With r2SCAN with HSE06 band edges, we obtain for Br at the O position in anatase (O2Ti) (in the growth environment that most promotes this defect) (remark: further charges may be stable) a defect formation energy ΔHD,q (q = 0, EF = EV) of 3.03 eV.
With r2SCAN, we obtain for Mo4ZnAlC2 [P-6m2] a principal EFG component Vzz at the Zn site of -5.56 ×10²¹ V/m², an asymmetry parameter of the electric field gradient at Zn of 0.00, an abs(CQ) for Zn of 16.4 MHz, a maximum zinc nuclear quadrupole resonance (NQR) frequency of 4.92 MHz, a principal EFG component Vzz at the Al site of -3.90 ×10²¹ V/m² and an asymmetry parameter of the electric field gradient at Al of 0.00.
With r2SCAN with HSE06 band edges, we obtain for P on Si's site in BeCdSi2P4 [I-4] (site 2d at 0 0.5 0.75) (remark: further charges may be stable) a number of unpaired electrons in the +1 charge state of 0.00 and a number of unpaired electrons in the 0 charge state of 1.
With r2SCAN with HSE06 band edges, we obtain for an O-site vacancy in monoclinic BaO8PdS2 [C2/m] (Wyckoff 8j, x = 0.0, y = 0.26, z = 0.31) (remark: further charges may be stable) a zero-phonon line for hole capture in charge state -1 of 2.89 eV, a reorganization energy for hole capture by the q = -1 defect of 1.04 eV, an avg. phonon energy (h⁺ capture at q = -1) of 61 meV, a lower bound to the Huang-Rhys S factor for hole capture at a centre in charge state -1 of 17.0, a classical barrier for nonradiative hole capture in charge state -1 of 0.82 eV and a photoluminescence peak energy for radiative recombination of a valence-band hole with the defect in charge state -1 of 1.85 eV.
Calculations on rhombohedral Co8CuZr3 [R3m] with r2SCAN yield an average net Bader charge per Zr atom of 1.49 e, an average net Bader charge per Co atom of -0.53 e and an average net Bader charge per Cu atom of -0.24 e.
Calculations on Hf4N [Pm-3m] (-0.75% uniaxial strain along [001]) with PET-OMat-S (machine-learned potential) yield a lowest q = 0 optical phonon frequency ν_opt (minus sign if imaginary) of 105.2 1/cm.
Calculations on monoclinic NSr [C2/m] (at a temperature of 300 K) with r2SCAN yield a single-grain lattice thermal conductivity κl (a axis, 100 nm grain) of 1.8 W/(m K), a lattice thermal conductivity along the b axis within a single 100 nm grain of 4.8 W/(m K) and a lattice thermal conductivity along the c axis within a single 100 nm grain of 2.9 W/(m K).
With r2SCAN, we obtain for tetragonal CdF8Li2Zr [I-4] (at a temperature of 300 K) a cubic force at classical thermal amplitudes (% of harmonic) of 19, a percentage of the inverse lifetime of heat-carrying phonons due to four-phonon collisions of 9 and a coherence contribution to lattice thermal conductivity in percent of 18.